NaY<sub>11</sub>Zr<sub>3</sub>TcO<sub>24</sub> (P1) / r2SCAN / conventional cell volume 582.4 Å³ / number of atoms in the cell 40 / volume per atom 14.56 Å³
BaPbSe<sub>3</sub> (C2/m) / PET-MAD-S 1.6 (machine-learned potential) / conventional cell volume (20 atoms) 682.7 Å³
HfTiTe<sub>4</sub> (C2/m) / r²SCAN+D3(BJ) / conventional cell volume 1389 Å³ / number of atoms in the cell 48
Rb<sub>2</sub>Au<sub>3</sub>Zn<sub>3</sub> (P3m1) / r²SCAN+rVV10 / conventional cell volume 215.5 Å³ / number of formula units Z 1 / volume per atom 26.94 Å³
Ar (Pm-3n) / LDA / conventional cell volume 241.4 Å³ / number of atoms in the cell 8
MnNiPdS<sub>6</sub> (P312) / r²SCAN+rVV10 (remark: not the ground state) / conventional cell volume (9 atoms) 160.2 Å³ / volume per atom 17.80 Å³
BaMg<sub>2</sub>Ni<sub>9</sub> (R-3m) / r2SCAN / conventional cell volume (hexagonal axes, Z = 3) 495.4 Å³
Zr<sub>4</sub>FeCo (I422) / PBEsol / conventional cell volume (Z = 2) 214.5 Å³ / volume per atom 17.88 Å³